| crystal | symmetry | case | theory | remark | result | experiment |
|---|---|---|---|---|---|---|
| SrAl2S4 | I422 | - | rev-vdW-DF2 | - | hole mass (harmonic mean over directions) 1.347 m_e | - |
| Cd5SSe4 | I-4 | - | HISS | - | hole mass (harmonic mean over directions) 0.307 m_e; highest zone-centre vibration of the computed cell 270.6 cm⁻¹ | - |
| C10H10F6IN2P | C2/m | ε_biax = -1.5% in the (100) plane, all other strains zero | r2SCAN+D4 | doubtful | hole mass (harmonic mean over directions) 1.630 m_e | - |
| Ca2ZrPbO6 | R3 | - | DFT (PBEsol) | doubtful | hole mass (harmonic mean over directions) 2.316 m_e | - |
| beta-tridymite SiO2 | P63/mmc | +0.75% shear strain between [11-20] and [0001] | PBEsol+D3 | doubtful | hole mass (harmonic mean over directions) 1.416 m_e | - |
| Al2GaInP2Sb2 | Pm | - | LAK | - | hole mass (harmonic mean over directions) 0.234 m_e | - |
| rhombohedral Se | R-3 | at 3 GPa | HSE06+D3 | - | hole mass (harmonic mean over directions) 1.367 m_e | Se (trigonal, P3121) at ambient pressure: hole mass = 1.4 m_e (density-of-states) |
| SrCaMg4As2P2 | Cmmm | - | DFT-LDA | doubtful | hole mass (harmonic mean over directions) 0.450 m_e | - |
| AlGa4In2N7 | Imm2 | - | DFT (PBEsol) | - | hole mass (harmonic mean over directions) 0.381 m_e; shear modulus (Hill average) 85.17 GPa; Young's modulus (Hill average) 219.4 GPa; Poisson's ratio (Hill average) 0.288; Vickers hardness (empirical estimate) 12.86 GPa | - |
| CdAu2SiS4 | I-42m | - | DFT (PBEsol) | - | hole mass (harmonic mean over directions) 0.177 m_e | - |
| Ta2SrAs2O11 | Cm | at the lattice parameters of SrTa2V2O11 | DFT (PBEsol) | doubtful | hole mass (harmonic mean over directions) 2.539 m_e | - |
| BiCaS3 | C2/m | - | r2SCAN meta-GGA | - | hole mass (harmonic mean over directions) 0.529 m_e | - |
| Zr2Hf3S6Se4 | Cm | - | rev-vdW-DF2 | - | hole mass (harmonic mean over directions) 0.611 m_e | - |
| Cd5S4Se | R3m | ε_biax = +1% in the (0001) plane, all other strains zero | DFT (PBEsol) | - | hole mass (harmonic mean over directions) 0.287 m_e; energy relative to the unstrained cell 1.635 meV/atom; mean in-plane stress, positive in tension 1.305 GPa | - |
| C4H9N7 | P2_1/m | P = 8 GPa | rVV10 | doubtful | hole mass (harmonic mean over directions) 4.373 m_e | - |
| CBrN | P4/nmm | - | r2SCAN+rVV10 | - | hole mass (harmonic mean over directions) 1.928 m_e | - |
| tungsten(VI) oxide | Pbcn | ε_biax = -1% in the (001) plane | r2SCAN meta-GGA | doubtful | hole mass (harmonic mean over directions) 1.996 m_e | - |
| Al7P4Sb3 | R3 | ε_biax = -3% in the (11-20) plane | DFT (PBEsol) | - | hole mass (harmonic mean over directions) 0.347 m_e; energy relative to the unstrained cell 18.98 meV/atom; mean in-plane stress, positive in tension -4.280 GPa | - |
| HgCa2O3 | P-3m1 | - | WC | doubtful | hole mass (harmonic mean over directions) 0.744 m_e | - |
| PbSb2O6-type calcium metaantimonate | - | ε_biax = -4.5% in the (0001) plane, all other strains zero | mBJ | doubtful | hole mass (harmonic mean over directions) 4.481 m_e | - |
| Cs2MgPbSe4 | I-42m | - | r2SCAN meta-GGA | - | hole mass (harmonic mean over directions) 0.690 m_e | - |
| In5P4Sb | I-4 | - | DFT (PBEsol) | - | hole mass (harmonic mean over directions) 0.072 m_e; shear modulus (Hill average) 29.42 GPa; Young's modulus (Hill average) 75.99 GPa; elastic constant C11 93.43 GPa; elastic constant C12 40.55 GPa | - |
| Mg4S5O3 | R3 | - | BLYP | - | hole mass (harmonic mean over directions) 1.804 m_e; energy of mixing from MgO2 and MgS2 in the Pa-3 structure 22.84 meV/atom | - |
| TiRb2F4Cl2 | C2/m | - | DFT (PBEsol) | doubtful | hole mass (harmonic mean over directions) 4.994 m_e | - |
| AlHf2NbO8 | I-4m2 | - | mBJ | - | hole mass (harmonic mean over directions) 2.721 m_e | - |
| MgSr2Te3 | P-3m1 | - | TASK | - | hole mass (harmonic mean over directions) 0.441 m_e | - |
| LaAl2GaN4 | Pmm2 | - | DFT (PBEsol) | - | hole mass (harmonic mean over directions) 1.037 m_e; shear modulus (Hill average) 54.87 GPa; Young's modulus (Hill average) 147.0 GPa; Poisson's ratio (Hill average) 0.339; longitudinal speed of sound in a polycrystal 6.603 km/s | - |
| LaInNa2IBr5 | P1 | - | DFT (PBEsol) | doubtful | hole mass (harmonic mean over directions) 1.876 m_e | - |
| C6H5BrN2 | P-1 | - | DFT-LDA | doubtful | hole mass (harmonic mean over directions) 2.882 m_e | - |
| GaCdSbTe | R3m | - | r2SCAN meta-GGA | doubtful: the gap is so narrow that the bands may be inverted | hole mass (harmonic mean over directions) 0.055 m_e | - |
| Co4SbAs3S4 | P1 | - | DFT (PBEsol) | - | hole mass (harmonic mean over directions) 0.561 m_e; shear modulus (Hill average) 110.1 GPa; Young's modulus (Hill average) 266.3 GPa; highest zone-centre vibration of the computed cell 400.6 cm⁻¹; energy of mixing from CoAsS and CoSbS in the Pca21 structure 19.20 meV/atom; Poisson's ratio (Hill average) 0.209 | - |
| SrBa2H3O3Br3 | R3 | - | TASK | - | hole mass (harmonic mean over directions) 1.844 m_e | - |